Formula & Symmetry & Theory & Remark & Result \\
\hline
lanthanum platinum germanide LaPtGe & No. 109 & r2SCAN meta-GGA & - & cell volume V (12 atoms) 276.9 Å³ \\
Bi₈O₈TeSe₃ & No. 12 & r2SCAN+D4 & - & volume of the unit cell 753.1 Å³; number of formula units Z 2 \\
VIr₄Zn₃ intermetallic & No. 59 & r2SCAN meta-GGA & - & unit cell volume (Z = 2) 216.8 Å³; volume per atom 13.55 Å³ \\
Ti₃HfIn₂ intermetallic & No. 123 & r2SCAN+SOC & - & conventional cell volume 116.2 Å³; number of formula units Z 1; volume per atom 19.37 Å³ \\
sodium iodate & No. 62 & r2SCAN meta-GGA & - & unit-cell volume 295.6 Å³; number of atoms in the cell 20; volume per atom 14.78 Å³ \\
B1 rubidium fluoride & - & PBE+D3 & - & volume of the conventional unit cell 184.5 Å³; number of atoms in the cell 8 \\
CoIr2Se4 & Fd-3m & r2SCAN+rVV10 & - & cell volume V 1104 Å³; number of atoms in the cell 56; volume per atom 19.71 Å³ \\
Sr2P & P-3m1 & r2SCAN meta-GGA & - & cell volume V (Z = 1) 129.8 Å³; volume per atom 43.25 Å³ \\
germanium diselenide & No. 164 & optB88-vdW & - & conventional cell volume (Z = 1) 71.80 Å³ \\
lead tin sulfide PbSn₄S₅ & No. 139 & GGA-PBEsol & - & unit cell volume (Z = 2) 481.9 Å³ \\
In₂GeS₂ & No. 164 & optB86b-vdW & - & conventional cell volume (10 atoms) 261.0 Å³; volume per atom 26.10 Å³ \\
ordered CaTi₀.₅Zr₀.₅O₃ & No. 124 & GGA-PBEsol & - & unit cell volume (20 atoms) 240.6 Å³ \\
TlGaSSe & No. 156 & PET-OMat-S+D3(BJ) (machine-learned potential) & - & volume of the unit cell 101.6 Å³; number of atoms in the cell 4 \\
manganese boride Mn₅B₂ & No. 15 & HSE12s & doubtful & conventional cell volume (Z = 4) 376.4 Å³; volume per atom 13.44 Å³ \\
barium zirconium tin oxide Ba₃Zr₂SnO₉ & No. 164 & rigid-ion Morse (force field) & - & unit-cell volume 217.9 Å³; number of formula units Z 1; volume per atom 14.52 Å³ \\
Mn₈BC₃ & No. 89 & r2SCAN meta-GGA & - & cell volume (12 atoms) 100.7 Å³ \\